## CdAsP (P41212)
hybrid DFT (HSE06) results
volume: 26 Å3/atom

## Sr2Al2GeO7 (P21), CB electrons
HSE06 + SOC results
Seebeck coefficient at 900 K and a carrier concentration of 1e+18 cm⁻³: -531 μV K⁻¹
Seebeck coefficient at 900 K and a carrier concentration of 1e+19 cm⁻³: -334 μV K⁻¹
Seebeck coefficient at 900 K and a carrier concentration of 1e+20 cm⁻³: -154 μV K⁻¹

## Bi2Sb4SeTe8 (Cm)
HSE06+D3 results
volume: 33 Å3/atom

## Sr3PbS4 (P4/mmm)
DFT (PBEsol) results
remark: without LO-TO splitting
ω_max(Γ): 240 cm-1

## Nb2Fe3Sn2 (R3m)
DFT (r2SCAN) results
electron band mass: 0.39 m0

## C21H21ClSn (R3)
r²SCAN+rVV10 shifted to the HSE06 gap results
long-wavelength limit of the optical refractive index n_∞: 1.79
optical dielectric constant: 3.20
refractive index n (λ = 589 nm): 1.84
long-wavelength birefringence: 0.004
589 nm birefringence: 0.008
Abbe number: 20

## YZr3F15 (P-1)
DFT (r2SCAN) results
formation energy from the elements: -4.1 eV per atom

## Er2Ni2Si3 (Cmcm)
anisotropic Eliashberg theory in r²SCAN results
r2SCAN superconducting critical temperature from the anisotropic Eliashberg equations: 0.2 K